Simulation summary

amorphous HfAlTiLaOx (Hf:Al:Ti:La = 61:24:10:5) was studied in r2SCAN with HSE06's shift (remark: a learned potential made the glass), where its computed optical gap E_opt from Tauc extrapolation equals 4.491 eV and its refractive index n at λ = 633 nm equals 2.026.
amorphous AgGeTeSe (atomic ratio Ag:Ge:Te:Se = 10:20:20:50) was studied in r2SCAN with HSE06's shift (remark: a learned potential made the glass; this method failed a lab check: Tauc gap, between like materials), where its computed optical gap E_opt from Tauc extrapolation equals 0.991 eV.
Within r2SCAN with HSE06's shift, amorphous SiBaNbOx (Si:Ba:Nb = 48:29:23) (remark: a learned potential made the glass) is found to have a computed optical gap E_opt from Tauc extrapolation of 4.726 eV and a refractive index n at λ = 633 nm of 1.721.
amorphous Ge–Si–Te–Se (25 at.% Ge, 25 at.% Si, 28 at.% Te and 22 at.% Se) was studied in r2SCAN with HSE06's shift (remark: a learned potential made the glass; this method failed a lab check: Tauc gap, between like materials), where its computed optical gap E_opt from Tauc extrapolation equals 0.988 eV.
amorphous Si-B-O-N (cation ratio Si:B = 87:13, N/(N+O) = 0.57) was studied in r2SCAN with HSE06's shift (remark: a learned potential made the glass), where its computed optical gap E_opt from Tauc extrapolation equals 5.055 eV and its refractive index n at λ = 633 nm equals 1.792.
Within r2SCAN with HSE06's shift, amorphous Al-Mg-O-N (cation ratio Al:Mg = 70:30, N/(N+O) = 0.09) (remark: a learned potential made the glass) is found to have a computed optical gap E_opt from Tauc extrapolation of 4.652 eV and a refractive index n at λ = 633 nm of 1.707.
amorphous La48Hf44Zr8 oxide was studied in r2SCAN with HSE06's shift (remark: a learned potential made the glass), where its computed optical gap E_opt from Tauc extrapolation equals 5.39 eV and its refractive index n at λ = 633 nm equals 2.068.
amorphous Ga–Ge–Te (30 at.% Ga, 38 at.% Ge and 32 at.% Te) was studied in r2SCAN with HSE06's shift (remark: a learned potential made the glass; this method failed a lab check: Tauc gap, between like materials), where its computed optical gap E_opt from Tauc extrapolation equals 0.647 eV.
amorphous Si–As–Sb–Se (19 at.% Si, 9 at.% As, 7 at.% Sb and 65 at.% Se) was studied in r2SCAN with HSE06's shift (remark: a learned potential made the glass; this method failed a lab check: Tauc gap, between like materials), where its computed optical gap E_opt from Tauc extrapolation equals 2.014 eV.
Within r2SCAN with HSE06's shift, amorphous NbGeTiOx (Nb:Ge:Ti = 52:24:24) (remark: a learned potential made the glass) is found to have a computed optical gap E_opt from Tauc extrapolation of 4.230 eV and a refractive index n at λ = 633 nm of 2.092.
amorphous ZrYOx (Zr:Y = 52:48) was studied in r2SCAN with HSE06's shift (remark: a learned potential made the glass), where its computed optical gap E_opt from Tauc extrapolation equals 5.258 eV and its refractive index n at λ = 633 nm equals 2.070.
Within r2SCAN with HSE06's shift, amorphous Ta59Al25Ba16 oxide (remark: a learned potential made the glass) is found to have a computed optical gap E_opt from Tauc extrapolation of 4.891 eV and a refractive index n at λ = 633 nm of 1.938.
Within r2SCAN with HSE06's shift, amorphous Hf58Al42 oxynitride with 7% N (remark: a learned potential made the glass) is found to have a computed optical gap E_opt from Tauc extrapolation of 4.750 eV and a refractive index n at λ = 633 nm of 1.999.